DFT results

Task: estimate the r2SCAN+rVV10 result for amorphous Si58Al33B9 oxide (remark: a learned potential made the glass).
Answer: vibrational specific heat (harmonic, T = 100 K) 0.260 J/(g K), vibrational specific heat (harmonic, T = 150 K) 0.419 J/(g K), vibrational specific heat (harmonic, T = 200 K) 0.554 J/(g K), vibrational specific heat (harmonic, T = 250 K) 0.667 J/(g K), vibrational specific heat (harmonic, T = 300 K) 0.762 J/(g K) and vibrational specific heat (harmonic, T = 400 K) 0.904 J/(g K)

Q: What does r2SCAN+rVV10 give for Si26.5Al11.4O45.9N16.1 glass (remark: a learned potential made the glass)?
A: The vibrational specific heat (harmonic, T = 500 K) is 0.978 J/(g K) and the vibrational specific heat (harmonic, T = 600 K) is 1.04 J/(g K).

Q: What does r2SCAN+rVV10 give for In21.8Sn12.4Ga3.4O62.5 glass (remark: a learned potential made the glass)?
A: The vibrational specific heat (harmonic, T = 100 K) is 0.163 J/(g K), the vibrational specific heat (harmonic, T = 150 K) is 0.239 J/(g K), the vibrational specific heat (harmonic, T = 200 K) is 0.297 J/(g K), the vibrational specific heat (harmonic, T = 250 K) is 0.340 J/(g K), the vibrational specific heat (harmonic, T = 300 K) is 0.371 J/(g K) and the vibrational specific heat (harmonic, T = 400 K) is 0.411 J/(g K).

Q: What does r2SCAN+rVV10 give for Ta23.5Ti3.8Si2.1O70.6 glass (remark: a learned potential made the glass)?
A: The vibrational specific heat (harmonic, T = 100 K) is 0.136 J/(g K), the vibrational specific heat (harmonic, T = 150 K) is 0.201 J/(g K), the vibrational specific heat (harmonic, T = 200 K) is 0.252 J/(g K), the vibrational specific heat (harmonic, T = 250 K) is 0.292 J/(g K), the vibrational specific heat (harmonic, T = 300 K) is 0.322 J/(g K) and the vibrational specific heat (harmonic, T = 400 K) is 0.362 J/(g K).

Q: What does r2SCAN+rVV10 give for Hf20Zr9.3Ti4O66.7 glass (remark: a learned potential made the glass)?
A: The vibrational specific heat (harmonic, T = 100 K) is 0.133 J/(g K), the vibrational specific heat (harmonic, T = 150 K) is 0.203 J/(g K), the vibrational specific heat (harmonic, T = 200 K) is 0.259 J/(g K), the vibrational specific heat (harmonic, T = 250 K) is 0.300 J/(g K), the vibrational specific heat (harmonic, T = 300 K) is 0.331 J/(g K) and the vibrational specific heat (harmonic, T = 400 K) is 0.369 J/(g K).

Task: estimate the r2SCAN+rVV10 result for amorphous Hf52Si32La16 oxide (remark: a learned potential made the glass).
Answer: vibrational specific heat (harmonic, T = 500 K) 0.405 J/(g K) and vibrational specific heat (harmonic, T = 600 K) 0.422 J/(g K)

Task: estimate the r2SCAN+rVV10 result for amorphous Zr67Ti33 oxide (remark: a learned potential made the glass).
Answer: vibrational specific heat (harmonic, T = 500 K) 0.610 J/(g K) and vibrational specific heat (harmonic, T = 600 K) 0.631 J/(g K)

Task: estimate the r2SCAN+rVV10 result for La16.2Te19.8O64 glass (remark: a learned potential made the glass).
Answer: vibrational specific heat (harmonic, T = 100 K) 0.184 J/(g K), vibrational specific heat (harmonic, T = 150 K) 0.247 J/(g K), vibrational specific heat (harmonic, T = 200 K) 0.292 J/(g K), vibrational specific heat (harmonic, T = 250 K) 0.324 J/(g K), vibrational specific heat (harmonic, T = 300 K) 0.347 J/(g K) and vibrational specific heat (harmonic, T = 400 K) 0.377 J/(g K)

Task: estimate the r2SCAN+rVV10 result for germanium-antimony-tellurium glass (7 at.% Ge, 25 at.% Sb and 68 at.% Te) (remark: a learned potential made the glass).
Answer: vibrational specific heat (harmonic, T = 500 K) 0.202 J/(g K) and vibrational specific heat (harmonic, T = 600 K) 0.203 J/(g K)

Task: estimate the r2SCAN+rVV10 result for germanium-antimony-selenium glass (22 at.% Ge, 22 at.% Sb and 56 at.% Se) (remark: a learned potential made the glass).
Answer: vibrational specific heat (harmonic, T = 100 K) 0.208 J/(g K), vibrational specific heat (harmonic, T = 150 K) 0.244 J/(g K), vibrational specific heat (harmonic, T = 200 K) 0.261 J/(g K), vibrational specific heat (harmonic, T = 250 K) 0.269 J/(g K), vibrational specific heat (harmonic, T = 300 K) 0.274 J/(g K) and vibrational specific heat (harmonic, T = 400 K) 0.280 J/(g K)

Q: What does r2SCAN+rVV10 give for Si24.2Ge5.1Al4.8O65.9 glass (remark: a learned potential made the glass)?
A: The vibrational specific heat (harmonic, T = 500 K) is 0.887 J/(g K) and the vibrational specific heat (harmonic, T = 600 K) is 0.942 J/(g K).

Task: estimate the r2SCAN+rVV10 result for amorphous Ga42Ge30W20In8 oxide (remark: a learned potential made the glass).
Answer: vibrational specific heat (harmonic, T = 500 K) 0.498 J/(g K) and vibrational specific heat (harmonic, T = 600 K) 0.518 J/(g K)

Task: estimate the r2SCAN+rVV10 result for Zn37Ga10.4O52.6 glass (remark: a learned potential made the glass).
Answer: vibrational specific heat (harmonic, T = 500 K) 0.569 J/(g K) and vibrational specific heat (harmonic, T = 600 K) 0.585 J/(g K)

Q: What does r²SCAN give for glassy titanium-aluminum-boron (69 at.% Ti, 25 at.% Al and 6 at.% B) (remark: a learned potential made the glass; some cells are partly ordered)?
A: The vibrational specific heat (harmonic, T = 100 K) is 0.292 J/(g K), the vibrational specific heat (harmonic, T = 150 K) is 0.414 J/(g K), the vibrational specific heat (harmonic, T = 200 K) is 0.483 J/(g K), the vibrational specific heat (harmonic, T = 250 K) is 0.524 J/(g K), the vibrational specific heat (harmonic, T = 300 K) is 0.548 J/(g K) and the vibrational specific heat (harmonic, T = 400 K) is 0.576 J/(g K).

Q: What does r2SCAN+rVV10 give for Ta20.4Al8.5Zr2.5O68.7 glass (remark: a learned potential made the glass)?
A: The vibrational specific heat (harmonic, T = 500 K) is 0.412 J/(g K) and the vibrational specific heat (harmonic, T = 600 K) is 0.429 J/(g K).

Q: What does r2SCAN+rVV10 give for amorphous Hf59Sc17Zr15Si9 oxide (remark: a learned potential made the glass)?
A: The vibrational specific heat (harmonic, T = 500 K) is 0.402 J/(g K) and the vibrational specific heat (harmonic, T = 600 K) is 0.417 J/(g K).

Q: What does r²SCAN give for glassy TaAl (remark: a learned potential made the glass; some cells are partly ordered)?
A: The vibrational specific heat (harmonic, T = 100 K) is 0.131 J/(g K), the vibrational specific heat (harmonic, T = 150 K) is 0.172 J/(g K), the vibrational specific heat (harmonic, T = 200 K) is 0.195 J/(g K), the vibrational specific heat (harmonic, T = 250 K) is 0.209 J/(g K), the vibrational specific heat (harmonic, T = 300 K) is 0.217 J/(g K) and the vibrational specific heat (harmonic, T = 400 K) is 0.226 J/(g K).

Q: What does r2SCAN+rVV10 give for Ti29.9Ta3O67.2 glass (remark: a learned potential made the glass)?
A: The vibrational specific heat (harmonic, T = 100 K) is 0.214 J/(g K), the vibrational specific heat (harmonic, T = 150 K) is 0.348 J/(g K), the vibrational specific heat (harmonic, T = 200 K) is 0.455 J/(g K), the vibrational specific heat (harmonic, T = 250 K) is 0.536 J/(g K), the vibrational specific heat (harmonic, T = 300 K) is 0.596 J/(g K) and the vibrational specific heat (harmonic, T = 400 K) is 0.674 J/(g K).

Task: estimate the r2SCAN+rVV10 result for amorphous Si65B27Al8 oxide (remark: a learned potential made the glass; the cells have voids).
Answer: vibrational specific heat (harmonic, T = 500 K) 1.02 J/(g K) and vibrational specific heat (harmonic, T = 600 K) 1.10 J/(g K)

Task: estimate the r2SCAN+rVV10 result for Si23.9La14O48.4N13.7 glass (remark: a learned potential made the glass).
Answer: vibrational specific heat (harmonic, T = 500 K) 0.577 J/(g K) and vibrational specific heat (harmonic, T = 600 K) 0.607 J/(g K)

Task: estimate the r2SCAN+rVV10 result for germanium-antimony-sulfur glass (27 at.% Ge, 38 at.% Sb and 35 at.% S) (remark: a learned potential made the glass).
Answer: vibrational specific heat (harmonic, T = 100 K) 0.212 J/(g K), vibrational specific heat (harmonic, T = 150 K) 0.257 J/(g K), vibrational specific heat (harmonic, T = 200 K) 0.281 J/(g K), vibrational specific heat (harmonic, T = 250 K) 0.295 J/(g K), vibrational specific heat (harmonic, T = 300 K) 0.303 J/(g K) and vibrational specific heat (harmonic, T = 400 K) 0.311 J/(g K)

Task: estimate the r2SCAN+rVV10 result for Si31Sr3.4O65.5 glass (remark: a learned potential made the glass).
Answer: vibrational specific heat (harmonic, T = 500 K) 0.886 J/(g K) and vibrational specific heat (harmonic, T = 600 K) 0.943 J/(g K)

Q: What does r2SCAN+rVV10 give for silicon-selenium glass (13 at.% Si and 87 at.% Se) (remark: a learned potential made the glass)?
A: The vibrational specific heat (harmonic, T = 100 K) is 0.228 J/(g K), the vibrational specific heat (harmonic, T = 150 K) is 0.272 J/(g K), the vibrational specific heat (harmonic, T = 200 K) is 0.296 J/(g K), the vibrational specific heat (harmonic, T = 250 K) is 0.311 J/(g K), the vibrational specific heat (harmonic, T = 300 K) is 0.320 J/(g K) and the vibrational specific heat (harmonic, T = 400 K) is 0.330 J/(g K).

Q: What does r2SCAN+rVV10 give for amorphous Si85Sr15 oxynitride with 52% N (remark: a learned potential made the glass)?
A: The vibrational specific heat (harmonic, T = 500 K) is 0.826 J/(g K) and the vibrational specific heat (harmonic, T = 600 K) is 0.880 J/(g K).

Q: What does r2SCAN+rVV10 give for amorphous In69Sn19W7Mg5 oxide (remark: a learned potential made the glass)?
A: The vibrational specific heat (harmonic, T = 100 K) is 0.163 J/(g K), the vibrational specific heat (harmonic, T = 150 K) is 0.236 J/(g K), the vibrational specific heat (harmonic, T = 200 K) is 0.292 J/(g K), the vibrational specific heat (harmonic, T = 250 K) is 0.333 J/(g K), the vibrational specific heat (harmonic, T = 300 K) is 0.363 J/(g K) and the vibrational specific heat (harmonic, T = 400 K) is 0.401 J/(g K).

Q: What does r2SCAN+rVV10 give for an amorphous solid of 59.2% SiO2, 40.8% CaO by moles (remark: a learned potential made the glass)?
A: The vibrational specific heat (harmonic, T = 100 K) is 0.293 J/(g K), the vibrational specific heat (harmonic, T = 150 K) is 0.445 J/(g K), the vibrational specific heat (harmonic, T = 200 K) is 0.564 J/(g K), the vibrational specific heat (harmonic, T = 250 K) is 0.658 J/(g K), the vibrational specific heat (harmonic, T = 300 K) is 0.733 J/(g K) and the vibrational specific heat (harmonic, T = 400 K) is 0.842 J/(g K).

Task: estimate the r2SCAN+rVV10 result for silicon-tellurium-selenium glass (47 at.% Si, 27 at.% Te and 26 at.% Se) (remark: a learned potential made the glass).
Answer: vibrational specific heat (harmonic, T = 500 K) 0.349 J/(g K) and vibrational specific heat (harmonic, T = 600 K) 0.354 J/(g K)

Q: What does r2SCAN+rVV10 give for germanium-arsenic-selenium glass (23 at.% Ge, 35 at.% As and 42 at.% Se) (remark: a learned potential made the glass)?
A: The vibrational specific heat (harmonic, T = 100 K) is 0.219 J/(g K), the vibrational specific heat (harmonic, T = 150 K) is 0.266 J/(g K), the vibrational specific heat (harmonic, T = 200 K) is 0.290 J/(g K), the vibrational specific heat (harmonic, T = 250 K) is 0.302 J/(g K), the vibrational specific heat (harmonic, T = 300 K) is 0.309 J/(g K) and the vibrational specific heat (harmonic, T = 400 K) is 0.317 J/(g K).

Task: estimate the r2SCAN+rVV10 result for Ta17.2Ga8.6Bi7.3O66.9 glass (remark: a learned potential made the glass).
Answer: vibrational specific heat (harmonic, T = 100 K) 0.139 J/(g K), vibrational specific heat (harmonic, T = 150 K) 0.197 J/(g K), vibrational specific heat (harmonic, T = 200 K) 0.241 J/(g K), vibrational specific heat (harmonic, T = 250 K) 0.274 J/(g K), vibrational specific heat (harmonic, T = 300 K) 0.299 J/(g K) and vibrational specific heat (harmonic, T = 400 K) 0.332 J/(g K)

Q: What does r2SCAN+rVV10 give for SiB2C17 glass (3.046 g/cm3) (remark: a learned potential made the glass)?
A: The vibrational specific heat (harmonic, T = 100 K) is 0.0770 J/(g K), the vibrational specific heat (harmonic, T = 150 K) is 0.203 J/(g K), the vibrational specific heat (harmonic, T = 200 K) is 0.365 J/(g K), the vibrational specific heat (harmonic, T = 250 K) is 0.540 J/(g K), the vibrational specific heat (harmonic, T = 300 K) is 0.711 J/(g K) and the vibrational specific heat (harmonic, T = 400 K) is 1.01 J/(g K).

Task: estimate the r2SCAN+rVV10 result for Al36.7Hf2.8O60.6 glass (remark: a learned potential made the glass).
Answer: vibrational specific heat (harmonic, T = 100 K) 0.190 J/(g K), vibrational specific heat (harmonic, T = 150 K) 0.335 J/(g K), vibrational specific heat (harmonic, T = 200 K) 0.466 J/(g K), vibrational specific heat (harmonic, T = 250 K) 0.573 J/(g K), vibrational specific heat (harmonic, T = 300 K) 0.658 J/(g K) and vibrational specific heat (harmonic, T = 400 K) 0.775 J/(g K)

Task: estimate the r2SCAN+rVV10 result for amorphous Si65Al35 oxynitride with 22% N (remark: a learned potential made the glass).
Answer: vibrational specific heat (harmonic, T = 500 K) 0.982 J/(g K) and vibrational specific heat (harmonic, T = 600 K) 1.05 J/(g K)